Simulation summary

* Zr4Ir (space group #87): r2SCAN C_abs/V of a small sphere in water (400–700 nm) 14 μm²/μm³, C_abs/V of a small sphere in water (700–1350 nm) 4.2 μm²/μm³